DFT results

Nb3Zn [Pm-3n]
functional: DFT-r2SCAN
volume of the unit cell: 136.6 Å³
number of atoms in the cell: 8